Simulation summary

According to r2SCAN+rVV10, amorphous Ga50In31W19 oxide (remark: a learned potential made the glass) has a harmonic phonon specific heat at 500 K of 0.458 kJ/(kg K) and a harmonic phonon specific heat at 600 K of 0.474 kJ/(kg K).

At the PET-OMat-S (machine-learned potential) level, MgZnSe2 [R3m] (+1.5% biaxial strain in the (0001) plane) shows a ΔE vs. the undeformed cell of 3.315 meV per atom and a ⟨σ_∥⟩ (tension positive) of 1.374 GPa.

At the HISS level, a (110) slab of Cu3CoSc4 [P4/mmm, tetragonal] (6.7 Å film) (remark: doubtful) shows a work function of 3.51 eV.

According to r2SCAN, a (110) slab of BaAs2O6 [C2/c, monoclinic] (top layer O, then Ba) has an average surface stress (f_xx + f_yy)/2 (positive in tension) of 0.4 N/m.

At the r2SCAN level, Ga2Ta3Hf [Fmm2, orthorhombic] shows a free-carrier plasma frequency of 3.62 eV, an rms band velocity at the Fermi level of 4.10 ×10⁵ m/s, a ρ_0 × λ of 16.5 ×10⁻¹⁶ Ω m², a min. plasma freq. of 2.72 eV, a largest principal value of ω_p of 4.90 eV and a resistivity–mean free path product along the best axis of 9.43 ×10⁻¹⁶ Ω m².

According to r2SCAN+rVV10, SnCdAsP [Cc, monoclinic] has an elastic stiffness constant C44 of 39.0 GPa, an elastic stiffness constant C55 of 39.0 GPa, an elastic stiffness constant C66 of 18.5 GPa, an elastic stiffness constant C15 of -0.5 GPa, an elastic stiffness constant C25 of 0.9 GPa and an elastic stiffness constant C35 of -0.4 GPa.

At the r2SCAN level, CuBaP [P-6m2, hexagonal] shows a DOS at E_F of 0.076 per eV per atom.

According to r2SCAN, ZnTeO4 [Pnc2] (remark: signs depend on the cell's orientation) has a d15 of 4.4 pC/N, a d24 of -0.5 pC/N, a d31 of -1.0 pC/N, a d32 of 0.6 pC/N and a d33 of 1.8 pC/N.

According to r2SCAN+U, CuFeAu2O4 [P2/m] has a modulus of rigidity (G) of 33 GPa and a tensile modulus of 93 GPa.

According to r2SCAN+rVV10, amorphous La-Al-Hf-O (cation ratio La:Al:Hf = 43:37:20) (remark: a learned potential made the glass) has an electronic dielectric constant ε_el of 3.72 and an ε(0) of 18.3.

At the HSE06 level, the Ti interstitial (Ti_i) in amorphous LaAlO3 (mean over sites) (remark: this method failed its lab check; a learned potential made the glass) shows a charge-state transition level (3+/0) referenced to the VBM of 4.17 eV and a charge-state transition level (3+/0) under the CBM of 1.09 eV.

According to r2SCAN, a neutral P-on-Pt antisite in BaPt2P2 [I4/mmm] (25-atom cell, from the pure elements) has an E_f of 0.45 eV.